crystal & symmetry & system & functional & result \\
\hline
Ge₂P₂S₆ & P2₁/c, no. 14 & T = 600 K & r2SCAN & median group velocity of heat-carrying phonons along the direction of highest thermal conductivity 2.0 km s⁻¹; median lifetime of heat-carrying phonons along the direction of highest thermal conductivity 7.5 ps \\
CuOSSc & R-3m, no. 166 & - & r2SCAN & second-order elastic constant C11 201 GPa; second-order elastic constant C12 107 GPa; second-order elastic constant C13 92.1 GPa; second-order elastic constant C33 218 GPa; second-order elastic constant C44 71.3 GPa; second-order elastic constant C14 -6.7 GPa \\